Calculated properties

Zr-Tl compound ZrTl [#123] / DFT-r2SCAN / unit-cell volume (Z = 1): 45.04 Å³ / volume per atom: 22.52 Å³
BaTa4O6 (barium tantalum oxide) [#123] / DFT-r2SCAN / unit cell volume (Z = 1): 143.6 Å³ / volume per atom: 13.06 Å³
CuV2Te4 [C2/m] / DFT-HSE06 / unit cell volume: 328.9 Å³ / number of atoms in the cell: 14 / volume per atom: 23.50 Å³
SrPd2Ge2 (strontium palladium germanide) [#139] / r2SCAN+rVV10 / cell volume (Z = 2): 196.1 Å³